Simulation summary

Task: estimate the r2SCAN result for In1 Pt1 Sr1 (P21/m).
Answer: cell volume (18 atoms) 441.2 Å³

Task: estimate the r2SCAN+D3(BJ) result for Ga1 In5 N6 (C222).
Answer: conventional cell volume 352.5 Å³ and number of formula units Z 2

Q: What does PBE+D3(BJ) give for ZB GaAs?
A: The volume of the unit cell (Z = 4) is 184.9 Å³.

Task: estimate the r2SCAN result for Al1 Mn3 Ni2 (P4/mmm).
Answer: cell volume V 77.40 Å³ and number of atoms in the cell 6

Q: What does PET-MAD-S 1.6+D3(BJ) (machine-learned potential) give for Hf3ZrSe8 (P2/m)?
A: The volume of the unit cell is 302.1 Å³ and the number of atoms in the cell is 12.

Q: What does r2SCAN+D3(BJ) give for AlBN2 (P-4m2)?
A: The cell volume V is 32.00 Å³, the number of atoms in the cell is 4 and the volume per atom is 8.001 Å³.

Q: What does r2SCAN give for O6 Pr3 Tl1 (Ia-3)?
A: The volume of the conventional unit cell (Z = 8) is 1378 Å³.

Task: estimate the r2SCAN+rVV10 result for C3 Cl2 Mg4 N6 (P-3m1).
Answer: unit cell volume 193.7 Å³, number of formula units Z 1 and volume per atom 12.91 Å³